Crystal  Space group  Method  Remark  Total magnetic moment [μB/formula unit]
AlB3Co8  P422, #89  OFR2  another spin order may be lower  9.24
L10 MnNi  P4/mmm  DFT (PBEsol)  other calculations of this phase find no net moment  4.31
S4Se2Sn2V  C2/m, #12  rev-vdW-DF2  another spin order may be lower  0.95
HgO4Si2  P-3m1, #164  hybrid DFT (HSE06)  -  0.00
Pd3Ni  P63/mmc  PBEsol+SOC  -  1.86
Nb2Ru3V  Pmma, #51  r²SCAN+rVV10  -  0.00
LaN4Ta5  Pmmm, #47  DFT (r2SCAN)  -  0.00
CsPdCoF5  Imma  DFT (r2SCAN)  -  0.00
La2Fe4Si3Sb  P4mm  DFT (PBE)  -  0.00
RbS2Y  R-3m, #166  hybrid DFT (HSE06)  -  0.00
NNd3Zn  Pnma, #62  DFT (r2SCAN)  4f moments left out  0.00
Al5C2Ta3  P-3m1, #164  DFT (r2SCAN)  -  0.00
C2In2MnMo3  P3m1, #156  DFT (r2SCAN)  another spin order may be lower  2.05
Cl2Co2O3Te  P2_1/m, #11  r²SCAN+rVV10  other calculations of this phase find no net moment  6.0
rock-salt VN  Fm-3m  DFT (r2SCAN)  -  0.00
AgBr5KPu  C2/c, #15  r²SCAN+rVV10  -  5.00
quaternary Heusler CoFeRuSi  -  DFT (PBE)  -  4.51
AsCrS4  P2/m, #10  DFT (PBE)  -  2.0
Zn2AuSbO6  Ibca  r²SCAN+rVV10  -  0.00
PuRb4Te8U3  R-3m, #166  r²SCAN+rVV10  -  14.00
CsF3In  Fm-3m, #225  r²SCAN+rVV10  -  0.00
Cl4F2TiZr  I4/mmm, #139  DFT (PBEsol)  another spin order may be lower  1.75
BCu2InS4  I-4, #82  DFT (r2SCAN)  -  0.00
PdSn6Y2  Cmmm, #65  DFT (r2SCAN)  -  0.00